Formula & Space group & Functional & Result \\
\hline
AlC$_{2}$CuMn$_{4}$ & P-6m2 & r²SCAN & electrons per atom (filled shells, Mn 3d) 5.6; band centre from the Fermi level (filled shells, Mn 3d) -2.83 eV; electrons per atom (filled shells, Cu 3d) 9.7; band centre from the Fermi level (filled shells, Cu 3d) -2.93 eV; electrons per atom (filled shells, Al 3p) 2.4; band centre from the Fermi level (filled shells, Al 3p) -3.84 eV \\
Ir$_{2}$MgRhY$_{3}$Zn$_{2}$ & Amm2 & r²SCAN & electrons per atom (filled shells, Y 4d) 2.2; band centre from the Fermi level (filled shells, Y 4d) -2.72 eV; electrons per atom (filled shells, Rh 4d) 8.8; band centre from the Fermi level (filled shells, Rh 4d) -2.32 eV; electrons per atom (filled shells, Ir 5d) 8.3; band centre from the Fermi level (filled shells, Ir 5d) -2.50 eV \\
LaPd5As2 & Immm & r²SCAN & electrons per atom (filled shells, La 5d) 2.0; band centre from the Fermi level (filled shells, La 5d) -2.80 eV; electrons per atom (filled shells, La 4f) 0.2; band centre from the Fermi level (filled shells, La 4f) -2.08 eV; electrons per atom (filled shells, Pd 4d) 9.2; band centre from the Fermi level (filled shells, Pd 4d) -3.09 eV \\
NSe$_{2}$ & P1 & r²SCAN+rVV10 & electrons per atom (filled shells, N 2p) 3.0; band centre from the valence band top (filled shells, N 2p) -6.63 eV; electrons per atom (filled shells, Se 4p) 3.9; band centre from the valence band top (filled shells, Se 4p) -2.98 eV \\
Y7Zr & Fm-3m & r²SCAN & electrons per atom (filled shells, Y 4d) 2.1; band centre from the Fermi level (filled shells, Y 4d) -0.99 eV; electrons per atom (filled shells, Zr 4d) 2.9; band centre from the Fermi level (filled shells, Zr 4d) -0.94 eV \\
Ca$_{2}$Ge$_{3}$Ni$_{4}$Zn & P-4m2 & r²SCAN & electrons per atom (filled shells, Ni 3d) 9.0; band centre from the Fermi level (filled shells, Ni 3d) -1.96 eV; electrons per atom (filled shells, Zn 3d) 10; band centre from the Fermi level (filled shells, Zn 3d) -7.45 eV; electrons per atom (filled shells, Ge 4s) 1.6; band centre from the Fermi level (filled shells, Ge 4s) -9.05 eV \\
CsNaZnTe2 & C2/c & r²SCAN+rVV10 & electrons per atom (filled shells, Cs 5p) 6.0; band centre from the valence band top (filled shells, Cs 5p) -8.65 eV; electrons per atom (filled shells, Zn 3d) 10; band centre from the valence band top (filled shells, Zn 3d) -6.47 eV; electrons per atom (filled shells, Te 5s) 1.8; band centre from the valence band top (filled shells, Te 5s) -10.23 eV \\
IrLa$_{2}$SrY & P4/mmm & r²SCAN & electrons per atom (filled shells, Ir 5d) 8.0; band centre from the Fermi level (filled shells, Ir 5d) -3.13 eV \\
uranium dibismuthide & P4/nmm & r²SCAN+rVV10 & electrons per atom (filled shells, U 6d) 2.6; electrons per atom (filled shells, U 5f) 3.0; band centre from the Fermi level (filled shells, U 5f) -0.66 eV; electrons per atom (filled shells, Bi 6s) 1.6; band centre from the Fermi level (filled shells, Bi 6s) -10.65 eV; electrons per atom (filled shells, Bi 6p) 3.2 \\
PuH$_{2}$CP$_{2}$O$_{6}$ & C2/m & r²SCAN+U & electrons per atom (filled shells, Pu 6d) 1.3; band centre from the valence band top (filled shells, Pu 6d) -3.84 eV; electrons per atom (filled shells, Pu 5f) 4.7; band centre from the valence band top (filled shells, Pu 5f) -1.38 eV; electrons per atom (filled shells, H 1s) 0.6; band centre from the valence band top (filled shells, H 1s) -4.41 eV \\
SrLaCoRuO6 & Pc & r²SCAN+U & electrons per atom (filled shells, La 5d) 1.2; band centre from the valence band top (filled shells, La 5d) -3.40 eV; electrons per atom (filled shells, La 4f) 0.2; band centre from the valence band top (filled shells, La 4f) -2.39 eV; electrons per atom (filled shells, Co 3d) 7.1; band centre from the valence band top (filled shells, Co 3d) -2.85 eV \\
Ag$_{2}$Mg$_{5}$Ni & Pbam & r²SCAN & electrons per atom (filled shells, Ni 3d) 9.2; band centre from the Fermi level (filled shells, Ni 3d) -1.43 eV; electrons per atom (filled shells, Ag 4d) 9.9; band centre from the Fermi level (filled shells, Ag 4d) -5.51 eV \\
C$_{12}$H$_{16}$O$_{3}$S & P2$_{1}$ & r²SCAN+rVV10 & electrons per atom (filled shells, C 2p) 2.9; band centre from the valence band top (filled shells, C 2p) -4.85 eV; electrons per atom (filled shells, H 1s) 0.7; band centre from the valence band top (filled shells, H 1s) -5.30 eV; electrons per atom (filled shells, O 2p) 4.6; band centre from the valence band top (filled shells, O 2p) -3.34 eV \\
Br$_{2}$I$_{4}$Tl$_{2}$V & C2/m & r²SCAN+U+rVV10 & electrons per atom (filled shells, Tl 6s) 2.0; band centre from the valence band top (filled shells, Tl 6s) -4.10 eV; electrons per atom (filled shells, Tl 6p) 0.9; electrons per atom (filled shells, V 3d) 3.5; band centre from the valence band top (filled shells, V 3d) -2.28 eV; electrons per atom (filled shells, I 5p) 5.2 \\
As$_{6}$IrRh & C2/m & r²SCAN & electrons per atom (filled shells, As 4p) 3.3; band centre from the Fermi level (filled shells, As 4p) -4.45 eV \\
AuIn$_{2}$Pd$_{2}$ & P4/mbm & r²SCAN & electrons per atom (filled shells, In 5p) 2.1; band centre from the Fermi level (filled shells, In 5p) -3.49 eV \\
lead sesquioxide & Pmn2$_{1}$ & r²SCAN & electrons per atom (filled shells, Pb 6s) 1.4; band centre from the valence band top (filled shells, Pb 6s) -6.48 eV; electrons per atom (filled shells, Pb 6p) 1.0; band centre from the valence band top (filled shells, Pb 6p) -3.38 eV; electrons per atom (filled shells, O 2p) 4.9; band centre from the valence band top (filled shells, O 2p) -2.43 eV \\
Rb3Mn2PaO8 & C2 & r²SCAN+U & electrons per atom (filled shells, Rb 4p) 6.0; band centre from the valence band top (filled shells, Rb 4p) -10.37 eV; electrons per atom (filled shells, Mn 3d) 4.9; band centre from the valence band top (filled shells, Mn 3d) -4.23 eV; electrons per atom (filled shells, Pa 6d) 1.7; band centre from the valence band top (filled shells, Pa 6d) -4.30 eV \\
AuI$_{6}$InRb$_{2}$ & P1 & r²SCAN+rVV10 & electrons per atom (filled shells, In 5p) 1.7; electrons per atom (filled shells, I 5p) 5.4; band centre from the valence band top (filled shells, I 5p) -1.72 eV \\
CaPa2F11 & Ibam & r²SCAN & electrons per atom (filled shells, Pa 6d) 1.2; band centre from the Fermi level (filled shells, Pa 6d) -7.14 eV; electrons per atom (filled shells, Pa 5f) 1.5; band centre from the Fermi level (filled shells, Pa 5f) -4.30 eV; electrons per atom (filled shells, F 2p) 5.4; band centre from the Fermi level (filled shells, F 2p) -6.14 eV \\
Y6Cu5Au & Cmmm & r²SCAN & electrons per atom (filled shells, Y 4d) 2.2; band centre from the Fermi level (filled shells, Y 4d) -2.03 eV; electrons per atom (filled shells, Cu 3d) 9.7; band centre from the Fermi level (filled shells, Cu 3d) -3.11 eV; electrons per atom (filled shells, Au 5d) 9.5; band centre from the Fermi level (filled shells, Au 5d) -5.31 eV \\
PPdTi & P-62m & r²SCAN & electrons per atom (filled shells, Ti 3d) 3.0; band centre from the Fermi level (filled shells, Ti 3d) -2.29 eV; electrons per atom (filled shells, Pd 4d) 9.0; band centre from the Fermi level (filled shells, Pd 4d) -4.52 eV; electrons per atom (filled shells, P 3p) 3.9; band centre from the Fermi level (filled shells, P 3p) -5.02 eV \\
CuDySn & P6$_{3}$mc & r²SCAN & electrons per atom (filled shells, Dy 5d) 2.3; band centre from the Fermi level (filled shells, Dy 5d) -2.68 eV; electrons per atom (filled shells, Cu 3d) 9.7; band centre from the Fermi level (filled shells, Cu 3d) -3.45 eV; electrons per atom (filled shells, Sn 5s) 1.3; band centre from the Fermi level (filled shells, Sn 5s) -8.03 eV \\
O$_{8}$SrV$_{3}$ & C2/m & r²SCAN+U & electrons per atom (filled shells, V 3d) 2.9; band centre from the valence band top (filled shells, V 3d) -4.09 eV; electrons per atom (filled shells, O 2p) 4.8; band centre from the valence band top (filled shells, O 2p) -3.25 eV \\